| formula | symmetry | method | remark | result |
|---|---|---|---|---|
| Li2CeI6 | P-31m | r2SCAN+rVV10 | - | cell volume V 323.7 Å³; number of atoms in the cell 9; volume per atom 35.97 Å³ |
| monoclinic Sr₂Ni₂In₃Sn₃ | C2 | HSEsol | - | unit cell volume (Z = 2) 470.1 Å³ |
| trigonal Pt₃Mg₂Cu | P3̄m1 | r²SCAN | - | volume of the unit cell 90.73 Å³; number of atoms in the cell 6 |
| triclinic Cu₃As₂O₈ | P1̄ | r²SCAN | not the ground state | unit-cell volume 153.9 Å³; number of formula units Z 1 |
| monoclinic Cd₂SrWO₆ | C2/m | Hartree-Fock | - | volume of the unit cell 283.3 Å³; number of formula units Z 2 |
| tetragonal KNbO₃ | P4mm | PET-OMat-S (machine-learned potential) | - | volume of the unit cell 68.55 Å³; number of atoms in the cell 5 |
| monoclinic BiIn₃Se₂Te₄ | Cm | PBE+D3(BJ) | - | cell volume 582.1 Å³; number of formula units Z 2 |
| hexagonal Ca₅Cr₃O₁₃ | P6₃/m | r²SCAN | - | unit-cell volume (Z = 2) 564.5 Å³ |
| monoclinic TlGeI₂Cl | Pm | r2SCAN+rVV10 | - | unit cell volume (Z = 1) 184.3 Å³ |
| LiMnF3 | P213 | MACE-MPA-0 (machine-learned potential) | not the ground state | unit cell volume 244.2 Å³; number of formula units Z 4; volume per atom 12.21 Å³ |
| MnAl5 | R-3c | r²SCAN | - | volume of the conventional unit cell (hexagonal axes) 538.2 Å³; number of atoms in the cell 36 |
| Pt8Bi | C2/m | HSE | - | volume of the unit cell (Z = 2) 289.2 Å³; volume per atom 16.07 Å³ |